Crystal	Space group	Method	Total spin moment [μB/formula unit]
W2BaP2	I4/mmm	r²SCAN	0.00
ThK2O3	C2/m	r²SCAN	0.00
GaMgSc	P63/mmc	r²SCAN	0.00
ZrFe4P12	Im-3	r²SCAN	0.00